* NbPt2Se4Te2 in Cm: DFT-HSE06 density of states within about 0.2 eV of the Fermi level 0.302 states/eV per atom
* BiAgBaSe$_3$ in P2$_1$/m: r2SCAN+rVV10 vibrational free energy (50 K) 17 meV/atom, vibrational free energy (100 K) 9 meV/atom, vibrational free energy (200 K) -21 meV/atom, vibrational free energy (298 K) -64 meV/atom, vibrational free energy (600 K) -238 meV/atom, vibrational free energy (1000 K) -529 meV/atom
* Mn$_8$TiZr$_3$ in P3m1: DFT-r2SCAN mean Bader basin volume (Zr) 15.9 Å³, mean Bader basin volume (Ti) 12.7 Å³, mean Bader basin volume (Mn) 16.5 Å³
* AlPO$_4$ in P2$_1$/c: DFT-r2SCAN magnetic moment 0.00 μB per atom
* Cs2Li2RhO4 in Immm, +3% biaxial strain in the (001) plane: DFT-r2SCAN (remark: doubtful: two programs disagree under PBEsol) energy relative to the unstrained cell 11.67 meV/atom
* Cr$_2$GaNaO$_4$ in P3m1: r2SCAN+U density 4.88 g/cm³, energy above competing phases 48 meV/atom, states at Fermi level 0.05 per eV per atom
* Cu$_3$YSr$_2$O$_6$, (101) film, ca. 11 Å thick, in the ordered crystal's own setting, outermost Cu sites occupied by Ag: DFT-PBEsol work function 3.69 eV
* xenotime-type LaPO$_4$: r2SCAN shifted to the HSE06 gap refractive index at 589 nm (across c) 1.71, refractive index at 589 nm (along c) 1.78; vs lab value: LaPO4 (monazite, P21/c): refractive index = 1.785 (at 589 nm, least principal value)
* BiMnB$_2$O$_6$ in P$\bar{1}$: r2SCAN+U vibrational free energy (50 K) 92 meV/atom, vibrational free energy (100 K) 91 meV/atom, vibrational free energy (200 K) 82 meV/atom, vibrational free energy (298 K) 67 meV/atom, vibrational free energy (600 K) -10 meV/atom, vibrational free energy (1000 K) -163 meV/atom
* Sr2CeHfAs4 in P2/m, No. 10: r2SCAN+rVV10 calculated band gap 0.35 eV
* brannerite-type V$_2$MnO$_6$ in C2/m, (10$\bar{1}$)-oriented surface, O-terminated, with O and VO beneath: r2SCAN+U surface energy 0.56 J/m²
* Al$_3$V$_2$Ti$_4$N$_3$ in C2/c: DFT-r2SCAN electrons per atom (filled shells, Ti 3d) 2.8, band centre from the Fermi level (filled shells, Ti 3d) -2.65 eV, electrons per atom (filled shells, V 3d) 3.8, band centre from the Fermi level (filled shells, V 3d) -2.32 eV, electrons per atom (filled shells, Al 3p) 2.3, band centre from the Fermi level (filled shells, Al 3p) -3.25 eV